Calculated properties

With r²SCAN+rVV10, we obtain for the cubic lanthanum tristannide (110)/tetragonal InGaP2(100) [zincblende (110)] interface (remark: this method failed a lab check: work of separation) a work of separation of 1.14 J m-2.
Calculations on Pm-3m RuAl(100) on F-43m GaN(100) with r²SCAN+rVV10 (remark: this method failed a lab check: work of separation) yield a work of separation of 5.16 J m-2.
With r²SCAN+rVV10, we obtain for P63mc AlN(10-10) on Cmc21 Al4CO4(110) a work of separation of 1.70 J m-2, a minimum interfacial distance of 1.85 Å and an interface dipole potential of -0.573 eV.
With r²SCAN+rVV10, we obtain for Im-3m Cs(110) on P63/m LaBr3(10-10) (remark: this method failed a lab check: work of separation) a work of separation of 0.421 J m-2.
Calculations on the orthorhombic titanium monoboride (101)/hexagonal zinc sulfide (10-10) [4H polytype] interface with r²SCAN+rVV10 (remark: this method failed a lab check: work of separation) yield a work of separation of 2.33 J m-2.
Calculations on P63mc ZnO(0001)A on Fd-3m Si(111), fit 2 with r²SCAN+rVV10 yield a work of separation of 2.52 J m-2, a minimum interfacial distance of 1.62 Å and an interface dipole potential of 0.847 eV.
Calculations on Fm-3m SrO(100) on Pm-3m KMnF3(100) with r²SCAN+rVV10 yield a work of separation of 1.00 J m-2, a minimum interfacial distance of 2.12 Å and an interface dipole potential of -1.41 eV.
Calculations on the rhombohedral Mo3Te4(10-11)/tetragonal pentamolybdenum trisilicide (100) interface with r²SCAN+rVV10 yield a work of separation of 1.47 J m-2, a minimum interfacial distance of 2.60 Å and a contact potential difference Φ(Mo3Te4) − Φ(Mo5Si3) of 0.72 eV.
With r²SCAN+rVV10, we obtain for silver(001)/hafnium oxide (111) (baddeleyite type) (remark: this method failed a lab check: a work of adhesion's change between two substrates) a work of separation of 0.720 J m-2, a work of adhesion (limited to the metal's work of cohesion) of 0.720 J m-2 and a contact angle of 116 °.
Calculations on the orthorhombic strontium hydride (001)/tetragonal magnesium hydride (110) interface with r²SCAN+rVV10 yield a work of separation of 0.84 J m-2, a minimum interfacial distance of 1.96 Å and an interface dipole potential of -1.10 eV.
Calculations on the tetragonal Zr5Te4(110)/tetragonal ditantalum boride (101) interface with r²SCAN+rVV10 yield a work of separation of 2.53 J m-2, a minimum interfacial distance of 2.44 Å and a contact potential difference Φ(Zr5Te4) − Φ(Ta2B) of -0.06 eV.
With r²SCAN+rVV10, we obtain for the cubic AuZn(110)/orthorhombic zinc orthostannate (100) [spinel (110)] interface (remark: this method failed a lab check: work of separation) a work of separation of 1.49 J m-2.
With r²SCAN+rVV10, we obtain for Fm-3m CoO(100) on P42/mnm GeO2(110) a work of separation of 1.15 J m-2, a minimum interfacial distance of 2.03 Å and an interface dipole potential of -1.61 eV.
Calculations on the cubic vanadium(110)/cubic gallium antimonide (110) interface with r²SCAN+rVV10 (remark: this method failed a lab check: work of separation) yield a work of separation of 2.72 J m-2.
Calculations on the hexagonal hafnium(10-11)/cubic sodium(100) interface with r²SCAN+rVV10 yield a work of separation of 1.23 J m-2, a minimum interfacial distance of 3.20 Å and a contact potential difference Φ(Hf) − Φ(Na) of 1.49 eV.
Calculations on the cubic palladium(111)/hexagonal SrPd5(10-10) interface, fit 4 with r²SCAN+rVV10 yield a work of separation of 2.98 J m-2, a minimum interfacial distance of 2.49 Å and a contact potential difference Φ(Pd) − Φ(SrPd5) of 0.0462 eV.